Ag1 Cu1 Hg1 S4 Si1 (space group I-4, No. 82), Eu dopant on a Hg site (EuHg) by DD-RSH-CAM -> (1+/0) thermodynamic transition level above the valence band edge 0.42 eV, (1+/0) thermodynamic transition level below the conduction band edge 1.48 eV
wurtzite CdS, S on the Cd site (SCd) by r2SCAN+rVV10 with HSE06 band edges -> (1-/2-) thermodynamic transition level above the valence band edge 1.85 eV, (1-/2-) thermodynamic transition level below the conduction band edge 0.37 eV
Ce1 Cl1 F2 (space group Cmcm, No. 63) by r2SCAN+U -> b-axis electron effective mass 10 m₀, a-axis electron effective mass 25 m₀
zinc-blende GaAs (space group F-43m), S on As's site next to a vacancy of Ga by HSE06 (remark: another spin is within 0.1 eV) -> μ_spin(q = 0) 2 μB
O5 Si1 Y2 (space group Pnma, No. 62), conduction electrons by r2SCAN with spin–orbit coupling -> thermoelectric power (TEP) at 300 K with doping of 1e+18 per cubic centimetre -461 μV K⁻¹, thermoelectric power (TEP) at 300 K with doping of 1e+19 per cubic centimetre -275 μV K⁻¹, thermoelectric power (TEP) at 300 K with doping of 1e+20 per cubic centimetre -158 μV K⁻¹, thermoelectric power (TEP) at 300 K with doping of 1e+21 per cubic centimetre -111 μV K⁻¹
Cs2TcI5Br (space group I4mm) by r2SCAN+rVV10 -> number of 4p electrons per bromine atom in filled states 5.4, occupied Br 4p band centre relative to the VBM -2.21 eV
Ba6 F1 Ge2 N1 (space group P2_1/c, No. 14) by HSE06 -> computed smallest direct gap 0.80 eV, computed SOC-corrected band gap 0.79 eV
Sr2NbN3 (space group C2/c), interstitial N by r2SCAN with HSE06 band edges (remark: further charges may be stable) -> zero-phonon line for hole capture in charge state -1 2.25 eV, relaxation energy for hole capture in charge state -1 0.64 eV, mean phonon energy of the q → q + 1 hole-capture transition with q = -1 77 meV, lower limit of the Huang-Rhys parameter for hole capture at q = -1 8.4, classical barrier for nonradiative hole capture in charge state -1 1.00 eV, luminescence band maximum for radiative capture of a hole by the defect with charge -1 1.60 eV
PrB2O4Cl (space group P-1) by r2SCAN -> elastic stiffness constant C44 21.2 GPa, elastic stiffness constant C55 17.9 GPa, elastic stiffness constant C66 58.7 GPa, elastic stiffness constant C14 3.7 GPa, elastic stiffness constant C15 -1.0 GPa, elastic stiffness constant C16 6.6 GPa
HfZr2NbN4 (space group Pmmm) by r2SCAN (remark: doubtful: it includes the strain energy of another functional's geometry) -> E_f -1.79 eV per atom
ordered Zr0.25Ti0.75Si (space group Pm, No. 6) by SevenNet-l3i5 (machine-learned potential) -> bulk modulus B 147 GPa
Co1 F4 K1 (space group Cmcm, No. 63) by r2SCAN+U -> shortest Co–F bond length 1.83 Å, shortest K–F bond length 2.64 Å
Ce1 H4 Ru1 (space group Cmcm, No. 63) by r2SCAN -> average atomic basin volume of cerium from Bader analysis 19.1 Å^3, average atomic basin volume of ruthenium from Bader analysis 17.5 Å^3, average atomic basin volume of hydrogen from Bader analysis 5.8 Å^3
Ba2Ag2Zn15 (space group R-3m) by r2SCAN -> number of 5p electrons per barium atom in filled states 6.0, occupied Ba 5p band center relative to the Fermi level -13.21 eV, number of 4d electrons per silver atom in filled states 9.9, occupied Ag 4d band center relative to the Fermi level -5.20 eV, number of 3d electrons per zinc atom in filled states 10, occupied Zn 3d band center relative to the Fermi level -7.53 eV
Pd8Al2Sn (space group Immm) by r2SCAN -> E_f -0.60 eV per atom
H4 K1 Rb1 Zn1 (space group Cmcm, No. 63) by r2SCAN -> m*h,∥c 0.58 m₀, a-axis hole effective mass 1.4 m₀, effective mass of holes in the b direction 3.5 m₀